Task: estimate the GGA-PBEsol result for PbZrS3 in Pnma.
Answer: high-frequency dielectric constant 10.13, lowest optical phonon frequency at Γ 25 1/cm, highest phonon frequency at Γ with the non-analytical term correction 337 1/cm and average polar-mode frequency ⟨ω⟩ 83 1/cm

Task: estimate the GGA-PBEsol result for SrCd₂As₂ in C2/m, #12.
Answer: V/N 25.1 Å³/atom